Calculations on Y2SiO4Te in Pbcm with r²SCAN, harmonic, at constant volume yield a lattice specific heat at 298 K in the harmonic approximation (r2SCAN) of 152.0 J/(mol K).
With r2SCAN meta-GGA, we obtain for Y2CoZn in P2_1/m a convex hull distance ΔE_hull of 82 meV atom⁻¹, an atomization energy per atom of 3.78 eV atom⁻¹, an electronic density of states at the Fermi level N(E_F) of 0.72 per eV per atom, a γ_band of 6.80 mJ/(mol K²) and a mass per unit volume of 5.71 g cm⁻³.